Calculated properties

monoclinic BiScS3 (P2_1/m), Bi-on-S antisite defect, site 2e at 0.73 0.25 0.97 by HSE06 -> (3+/+) charge transition level above the VBM 0.80 eV, (3+/+) charge transition level below the CBM 1.01 eV, (+/0) charge transition level above the VBM 0.82 eV, (+/0) charge transition level below the CBM 0.99 eV, (0/-) charge transition level above the VBM 0.85 eV, (0/-) charge transition level below the CBM 0.97 eV
diamond cubic Si (Fd-3m), Pt–Zn complex (Pt_{Si}–Zn_{Si}) by r²SCAN (remark: at or just beyond a band edge in HSE06) -> (-/2-) charge transition level above the VBM 1.05 eV
monoclinic HfO2, Al–Ba complex (Al_{Hf}–Ba_{Hf}) by HSE06 (remark: the host may rearrange around Al_Hf–Ba_Hf(-1)) -> (-/3-) charge transition level above the VBM 2.30 eV, (-/3-) charge transition level below the CBM 3.39 eV
tetragonal ZrOTe (P4/nmm), Zr self-interstitial by HSE06 -> (3+/2+) charge transition level above the VBM 0.48 eV, (3+/2+) charge transition level below the CBM 0.81 eV
CeHf3O8 (P-1), N on O's site, site 2i at 0.01 0.48 0.12 by r2SCAN with HSE06 band edges -> (3+/2+) charge transition level above the VBM 1.37 eV, (3+/2+) charge transition level below the CBM 2.55 eV
MgZnO2 (P3m1), Li on Zn's site by r2SCAN with HSE06 band edges (remark: further charges may be stable) -> (0/-) charge transition level above the VBM 1.01 eV, (0/-) charge transition level below the CBM 2.53 eV
La3BeAlS7 (P63), S vacancy, site 6c at 0.11 0.59 0.28 by DD-RSH-CAM (remark: further charges may be stable) -> (2+/+) charge transition level above the VBM 2.51 eV, (2+/+) charge transition level below the CBM 0.81 eV, (+/0) charge transition level above the VBM 2.92 eV, (+/0) charge transition level below the CBM 0.41 eV
tetragonal CuGa2AsSe2 (I-4m2), Cu-on-Ga antisite defect by r2SCAN with HSE06 band edges (remark: further charges may be stable) -> (0/-) charge transition level above the VBM 0.06 eV, (0/-) charge transition level below the CBM 0.82 eV, (-/2-) charge transition level above the VBM 0.45 eV, (-/2-) charge transition level below the CBM 0.44 eV